DFT results

With r2SCAN, we obtain for Sr2ZnPdO5 (space group Cmc21) a Ps of 45.2 μC cm⁻², an upper-bound estimate of the polarization reversal barrier Eb of 31.8 meV atom⁻¹, an upper bound on the polar well depth of 31.8 meV atom⁻¹, an upper limit of the intrinsic coercive field of 23.1 MV/cm and a nonpolar reference energy per atom above the polar state of 31.8 meV atom⁻¹. Calculations on Rb₂USe₂S₂ (space group Immm) with r2SCAN+rVV10 yield a mh* along a of 0.71 m0, a b-axis hole effective mass of 1.3 m0 and a c-axis hole effective mass of 2.5 m0. Calculations on Ti₂ReOs (space group Fm3̄m) with r2SCAN yield an ε2 at 0.5 eV excluding the intraband (Drude) term of 7.2, an ε2 at 0.75 eV excluding the intraband (Drude) term of 12, an ε2 at 1 eV excluding the intraband (Drude) term of 26, an ε2 at 1.25 eV excluding the intraband (Drude) term of 18, an ε2 at 1.5 eV excluding the intraband (Drude) term of 10 and an ε2 at 2 eV excluding the intraband (Drude) term of 27. Calculations on TeO₂(101) [P4₁2₁2] contacted by TaRu(101) [P4/mmm] with r2SCAN+rVV10 with HSE06 band edges (remark: this method failed a lab check: a barrier's change between two metals on one substrate) yield an electron injection barrier of 1.32 eV and a hole injection barrier of 2.80 eV.